compound; space group; system; theory; result
Co4 Mn1 Ti1; F-43m; -; GGA-PBEsol; "N(E) within ~0.4 eV of E_F 1.175 states/eV per atom; spin polarization around the Fermi energy -39.86 %; largest atomic spin magnetic moment 3.379 μ_B"
Ge1 Sn2; P3m1; uniaxially strained by +4.5% along [0001]; GGA-PBEsol; "N(E) within ~0.4 eV of E_F 0.186 states/eV per atom; energy relative to the unstrained structure 12.81 meV atom⁻¹; uniaxial tensile stress (negative in compression) 2.908 GPa"
CrB-type ScSi; Cmcm; Be substituting for Si, 5% Be; GGA-PBEsol; N(E) within ~0.4 eV of E_F 0.546 states/eV per atom
Hf1 N4 Sc3; Cmmm; -; GGA-PBEsol; N(E) within ~0.4 eV of E_F 0.157 states/eV per atom